vdW-DF-cx predicts that ThSe₃ in P2₁/m has a calculated density of 6.86 g/cm^3 and a decomposition energy (negative if stable) of 66 meV per atom. In experiments on it, the density is 6.77 g/cm³ (ZrSe3 type, X-ray density from lattice parameters, X-ray diffraction). r²SCAN gives BaLaSnS in Cmcm an average volume per atom of 32.8 Å³/atom.